Simulation summary

crystal	symmetry	theory	remark	result
tetragonal Ag1 Sc1 Y4	P4/mmm, #123	r²SCAN	-	net spin moment 0.1 μB/atom
a-Si0.7Zn0.3O1.7	-	r²SCAN+rVV10	a learned potential made the glass	density 2.889 g cm⁻³; modulus of elasticity in tension 59.8 GPa; mean coordination of the cations 3.94; mean nearest-neighbour bond distance 1.721 angstrom; E_form -2.62 eV atom⁻¹
monoclinic Ba2 Mn1 O8 P2	P2_1/c, #14	r²SCAN+U	-	square root of the per-axis mean-square displacement (MSD) of Ba at 298 K 0.106 angstrom; square root of the per-axis mean-square displacement (MSD) of Mn at 298 K 0.098 angstrom; square root of the per-axis mean-square displacement (MSD) of P at 298 K 0.089 angstrom; square root of the per-axis mean-square displacement (MSD) of O at 298 K 0.128 angstrom
hexagonal B1 Ca1 Mg1 Ni3	P6/mmm, #191	r²SCAN	-	nearest-neighbour bond length d(Ni–B) 2.00 angstrom; nearest-neighbour bond length d(Mg–Ni) 2.64 angstrom; nearest-neighbour bond length d(Ca–Ni) 2.93 angstrom; nearest-neighbour bond length d(Ca–Mg) 3.03 angstrom